{"formula": "Cr1 Mo1 N4 W2", "sg": "P6̄m2, hexagonal", "xc": "PBEsol+DMFT", "largest long-lived d-shell local moment in the paramagnetic state [Bohr magnetons]": 0.779, "maximum instantaneous local moment of a d shell [Bohr magnetons]": 2.061, "ratio of the quasiparticle effective mass to the band mass": 1.415}
{"formula": "VMnGaC", "sg": "P-3m1", "case": "Zn substituting for Mn, 1 in 8", "xc": "PBEsol+DMFT", "largest long-lived d-shell local moment in the paramagnetic state [Bohr magnetons]": 1.628, "maximum instantaneous local moment of a d shell [Bohr magnetons]": 2.390}
{"formula": "Mo3 Nb2 Ta1", "sg": "P4/mmm, tetragonal", "xc": "PBEsol+DMFT", "largest long-lived d-shell local moment in the paramagnetic state [Bohr magnetons]": 0.021, "maximum instantaneous local moment of a d shell [Bohr magnetons]": 1.756, "ratio of the quasiparticle effective mass to the band mass": 1.084}
{"formula": "Ge1 Mn2 Se4", "sg": "I4̄2m, tetragonal", "case": "uniaxial strain ∥ [001]: -2.4%", "xc": "PBEsol+DMFT", "largest long-lived d-shell local moment in the paramagnetic state [Bohr magnetons]": 4.704, "maximum instantaneous local moment of a d shell [Bohr magnetons]": 4.737}
{"formula": "PdCoO₂ delafossite", "xc": "PBEsol+DMFT", "largest long-lived d-shell local moment in the paramagnetic state [Bohr magnetons]": 0.038, "maximum instantaneous local moment of a d shell [Bohr magnetons]": 1.029, "ratio of the quasiparticle effective mass to the band mass": 1.217}
{"formula": "Co1 Hf4 Ir4 Ni3 Zr4", "sg": "P4̄3m, cubic", "xc": "PBEsol+DMFT", "largest long-lived d-shell local moment in the paramagnetic state [Bohr magnetons]": 0.701, "maximum instantaneous local moment of a d shell [Bohr magnetons]": 1.509, "ratio of the quasiparticle effective mass to the band mass": 1.274}
{"formula": "C1 Co1 Mn1 Si2 Y2", "sg": "Cm, monoclinic", "case": "uniaxial strain ∥ [001]: -3%", "xc": "PBEsol+DMFT", "largest long-lived d-shell local moment in the paramagnetic state [Bohr magnetons]": 0.214, "maximum instantaneous local moment of a d shell [Bohr magnetons]": 1.884, "ratio of the quasiparticle effective mass to the band mass": 1.183}
{"formula": "B1 Fe6 Ga2", "sg": "P31m, trigonal", "xc": "PBEsol+DMFT", "largest long-lived d-shell local moment in the paramagnetic state [Bohr magnetons]": 1.868, "maximum instantaneous local moment of a d shell [Bohr magnetons]": 2.355}
{"formula": "Co1 Ni3 Pt4", "sg": "I4/mmm, tetragonal", "xc": "PBEsol+DMFT", "largest long-lived d-shell local moment in the paramagnetic state [Bohr magnetons]": 1.392, "maximum instantaneous local moment of a d shell [Bohr magnetons]": 1.841, "ratio of the quasiparticle effective mass to the band mass": 2.040}
{"formula": "Ta3W3Mo", "sg": "Cm", "case": "Bi substituting for W (site 1 of 3), 1 in 12", "xc": "PBEsol+DMFT", "largest long-lived d-shell local moment in the paramagnetic state [Bohr magnetons]": 0.118, "maximum instantaneous local moment of a d shell [Bohr magnetons]": 1.759}
{"formula": "K1 Mn3 O6", "sg": "C2/m, monoclinic", "xc": "PBEsol+DMFT", "largest long-lived d-shell local moment in the paramagnetic state [Bohr magnetons]": 2.949, "maximum instantaneous local moment of a d shell [Bohr magnetons]": 3.150}
{"formula": "Fe6ScAlN", "sg": "P4/mmm", "case": "2 + 2 superlattice", "xc": "PBEsol+DMFT", "largest long-lived d-shell local moment in the paramagnetic state [Bohr magnetons]": 1.859, "maximum instantaneous local moment of a d shell [Bohr magnetons]": 2.355, "ratio of the quasiparticle effective mass to the band mass": 3.248}